Calculated properties

PBEsol gives InB<sub>4</sub>P<sub>5</sub> (Imm2) a lowest optical-branch frequency at the BZ center (negative for an imaginary mode) of 65.04 1/cm.
r2SCAN gives Hf<sub>2</sub>TaNbGe<sub>2</sub> (Immm) a distance between the nearest tantalum and niobium atoms of 2.72 angstrom and a distance between the nearest hafnium and germanium atoms of 2.77 angstrom.
r2SCAN predicts that YSc<sub>2</sub>RhGa<sub>3</sub>Ge<sub>2</sub> (Amm2) has a ratio of absorption cross-section to particle volume for a small sphere suspended in water at wavelengths of 400 to 700 nm of 9.8 μm²/μm³ and a ratio of absorption cross-section to particle volume for a small sphere suspended in water at wavelengths of 700 to 1350 nm of 3.0 μm²/μm³.
r2SCAN gives V<sub>6</sub>GaSn (Pm-3) a modulus of the gallium nuclear quadrupole coupling e²Qq/h of 4.82 MHz, a highest nuclear quadrupole resonance frequency of gallium of 2.41 MHz, an electric field gradient V<sub>zz</sub> at Sn of 1.57 ×10²¹ V/m² and an asymmetry parameter η of the Sn EFG tensor of 0.00.
r2SCAN predicts that Y<sub>3</sub>CuSiSe<sub>7</sub> (P6<sub>3</sub>) (at 300 kelvin) has a Λ<sub>median</sub> of heat-carrying phonons of 24 nm, a κ-weighted median phonon speed of 2.2 km/s and a median τ<sub>ph</sub> (heat carriers) of 10 ps.
r2SCAN + SOC predicts that ordered Ge<sub>0.1875</sub>Si<sub>0.8125</sub> (P1) (remark: The undoped crystal's own electrons and holes change the coefficient by 10 μV/K or more up to 10¹⁹ per cm³ at 900 K, and the second set's often at heavier doping and lower temperature too. Those values hang on the gap, and on giving electrons and holes the same relaxation time. r2SCAN usually makes a gap too narrow. HSE06 gives these bands a gap of 1.07 eV) has an undoped thermopower at 600 K with ∇T along the direction of best electrical conduction of -72 μV K⁻¹, an undoped thermopower at 900 K with ∇T along the direction of best electrical conduction of -22 μV K⁻¹, an undoped Seebeck coefficient along the second-best conducting direction at 600 K of -92 μV K⁻¹, an undoped Seebeck coefficient along the second-best conducting direction at 900 K of -38 μV K⁻¹, an intrinsic Seebeck coefficient along the least conductive principal axis at 600 K of -59 μV K⁻¹ and an intrinsic Seebeck coefficient along the least conductive principal axis at 900 K of 18 μV K⁻¹.
r2SCAN predicts that orthorhombic ε-gallium oxide has an rms displacement of Ga along the a axis at 298 K of 0.063 angstrom, a b-axis RMS displacement of Ga at 298 K of 0.067 angstrom, a √⟨u_c²⟩ of Ga at 298 K of 0.067 angstrom, an rms displacement of O along the a axis at 298 K of 0.072 angstrom, a b-axis RMS displacement of O at 298 K of 0.076 angstrom and a √⟨u_c²⟩ of O at 298 K of 0.078 angstrom.
r2SCAN predicts that CuInHfS<sub>3</sub> (Cmcm) has a calculated E<sub>g</sub> (direct) of 0.99 eV and a bandgap calculated with spin–orbit coupling (SOC) of 0.98 eV.
r2SCAN+rVV10 gives bismuth selenide (P2<sub>1</sub>/m) a total magnetic moment per atom of 0.0 μB/atom.
r2SCAN+rVV10 gives HfSbSe<sub>4</sub> (C2/m) an E<sub>exfol</sub> of 17.6 meV/Å^2, an exfoliation energy E<sub>exf</sub> of 75 meV per atom, a monolayer DOS at E<sub>F</sub> of 0.35 per eV per atom, a work function of the layer of 5.74 eV and a vertical distance between the top and bottom atoms of a layer of 3.17 angstrom.
r2SCAN predicts that the 4H-SiC(000-1)/ScRe<sub>2</sub> interface has an interfacial energy of 0.94 J m-2.
r2SCAN+rVV10 predicts that TlSc<sub>3</sub>(BO<sub>3</sub>)<sub>4</sub> (R32) has a formation energy per atom of -2.9 eV atom⁻¹.
r2SCAN gives CoNi<sub>2</sub>(011) surface (Immm) (terminated by Ni over Co) a magnetization integrated within the sphere around each topmost Ni atom of 0.87 μ_B and a magnetization integrated within the sphere around each topmost Co atom of 2.08 μ_B.
r2SCAN+U predicts that CsPuI<sub>6</sub> (P-1) has an electron occupation of the 5p subshell per cesium atom of 6.0, a band center ε_5p − E<sub>VBM</sub> of occupied Cs states of -7.63 eV, an electron occupation of the 6d subshell per plutonium atom of 2.4, an electron occupation of the 5f subshell per plutonium atom of 5.1, a band center ε_5f − E<sub>VBM</sub> of occupied Pu states of -1.92 eV and an electron occupation of the 5p subshell per iodine atom of 5.2.
r2SCAN gives ScTaP (Pnma) a highest lattice vibrational frequency of 368 1/cm, a mean vibrational frequency of 229 1/cm, a Debye temp. (from avg. phonon frequency) of 440 K, a maximum phonon gap of 22 1/cm, a zero-point vibrational energy of 42.6 meV per atom and a constant-volume specific heat capacity at 298 K of 0.261 kJ/(kg K).
SCAN predicts that PbCdSn<sub>2</sub>Te<sub>4</sub> (P2/m) (-2.4% [001] uniaxial strain, lateral dimensions fixed) has a calculated VBM–CBM gap of 0.0 eV.
MACE-MPA-0 (machine-learned potential) gives Ta5Co (Cmmm) a lowest optical-branch frequency at the BZ center (negative for an imaginary mode) of 77.81 1/cm.
r2SCAN gives LaIrGa (P6<sub>3</sub>/mmc) a spectral reflectance R(λ) at 450 nm of 53 %, a spectral reflectance R(λ) at 550 nm of 53 %, a spectral reflectance R(λ) at 633 nm of 48 % and a spectral reflectance R(λ) at 650 nm of 47 %.
MACE-MPA-0 (machine-learned potential) gives Sc<sub>5</sub>Rh<sub>4</sub>Cu (P4/mmm) (+4.5% shear, axes [100] and [001]) an elastic strain energy of 5.325 meV per atom and a τ of 2.247 GPa.
r2SCAN+rVV10 with HSE06 band edges predicts that Pn-3m Cu2O(111) on Pnma Tl2BeF4(100) has a valence band offset E<sub>v</sub>(Cu<sub>2</sub>O) − E<sub>v</sub>(Tl<sub>2</sub>BeF<sub>4</sub>) of 1.61 eV and a conduction band offset E<sub>c</sub>(Cu<sub>2</sub>O) − E<sub>c</sub>(Tl<sub>2</sub>BeF<sub>4</sub>) of -1.51 eV.
r2SCAN predicts that AgSO3 (P21/c) has a modulus of rigidity of 5.2 GPa, an E-modulus of 14.0 GPa, a Poisson ratio of 0.35, a density of 4.10 g/cm3, a bulk modulus of 14.9 GPa and a universal elastic anisotropy index of 0.98.
r2SCAN+rVV10 predicts that C<sub>8</sub>H<sub>12</sub>N<sub>12</sub> (P2<sub>1</sub>/c) has a first-order pressure coefficient of the electronic gap of 10.0 meV/GPa, a calculated dE_g/d ln V of -0.14 eV, a calculated hydrostatic deformation potential of the lowest direct gap (dE/d ln V) of -0.23 eV and a bulk modulus of 14.3 GPa.
r2SCAN+rVV10 with HSE06 band edges predicts that P on S's site in RbNaS (P4/nmm) (in the growth that favours it most) has an E<sub>form</sub> (E<sub>F</sub> at midgap) of 0.91 eV.
r2SCAN + SOC gives stannite Cu<sub>2</sub>ZnSiTe<sub>4</sub> (I-42m) (remark: The undoped crystal's own electrons and holes change the coefficient by 10 μV/K or more up to 10¹⁹ per cm³ at 600 K and up to 10¹⁹ at 900 K, and the second set's often at heavier doping and lower temperature too. Those values, of which some even have their sign reversed, hang on the gap, and on giving electrons and holes the same relaxation time. r2SCAN usually makes a gap too narrow. HSE06 gives these bands a gap of 0.84 eV) an intrinsic σ/τ along the a axis at 300 K of 0.0014 ×10¹⁸ per Ω m s, an intrinsic σ/τ along the a axis at 600 K of 0.13 ×10¹⁸ per Ω m s, an intrinsic σ/τ along the a axis at 900 K of 0.82 ×10¹⁸ per Ω m s, an intrinsic electrical conductivity in the c direction divided by the relaxation time at 300 K of 0.0012 ×10¹⁸ per Ω m s, an intrinsic electrical conductivity in the c direction divided by the relaxation time at 600 K of 0.11 ×10¹⁸ per Ω m s and an intrinsic electrical conductivity in the c direction divided by the relaxation time at 900 K of 0.67 ×10¹⁸ per Ω m s.